Calculated properties

r2SCAN+U gives Rb3La3NpO8 [R-3m] a magnetization M of 0.20 μB per atom.